Computed values

formula & theory & work of separation W$_{sep}$ [J m-2] & shortest interfacial contact distance [Å] & interfacial dipole shift [eV] \\
\hline
Fm-3m SrO(100) on I-4 Cu2ZnSnS4(100) & r²SCAN+rVV10 & 0.537 & 1.72 & -2.24 \\